Calculated properties

LaYZn2As2O2 (P4mm), O vacancy / r2SCAN with HSE06 band edges (remark: further charges may be stable) / zero-phonon line for electron capture in charge state +2 1.11 eV / d_FC (electron capture, initial charge state +2) 0.55 eV / mean phonon energy ħω for electron capture at q = +2 31 meV / lower bound to the Huang-Rhys S factor for electron capture at a centre in charge state +2 18.0 / configuration-coordinate crossing-point barrier for electron capture by the +2 charge state 0.14 eV / emission maximum assuming radiative electron capture by a center of charge +2 0.56 eV
MoOSeCl7 (P-1) / r2SCAN+U+rVV10 / asymptotic Curie temperature -1.2 K
Ta5Co (No. 65) / HSEsol / magnetic moment per atom 0.13 μB/atom
K3NS2O6·H2O (No. 2) / DFT-r2SCAN / single-crystal elastic constant C24 -2.2 GPa / single-crystal elastic constant C25 -1.8 GPa / single-crystal elastic constant C26 0.7 GPa / single-crystal elastic constant C34 3.3 GPa / single-crystal elastic constant C35 -6.6 GPa / single-crystal elastic constant C36 3.2 GPa
Ba2Cu(PO4)2 (C2/m) / r2SCAN and HSE06 / frequency of the most intense IR-active phonon 931 cm^-1 / intensity of the strongest IR band 2228 km/mol / total infrared absorption intensity 7521 km/mol / wavenumber of the highest-lying longitudinal polar phonon 1155 cm^-1
barium sulfate (No. 62) / vdW-DF3-opt2 / bulk modulus K 60 GPa; vs expt.: bulk modulus 54.5 GPa (barite, adiabatic)
Sc4FeIr3 (I4/mmm) / DFT-r2SCAN / plasma frequency 3.39 eV / RMS Fermi velocity 5.50 ×10⁵ m/s / λ × ρ_0 26.1 ×10⁻¹⁶ Ω m² / minimum unscreened plasma frequency 3.12 eV / maximum Drude plasma frequency 3.86 eV / ρλ product along the best axis 24.3 ×10⁻¹⁶ Ω m²
Ba3CaPt2 (No. 12) / r2SCAN+rVV10 / V/N 40.9 Å³ per atom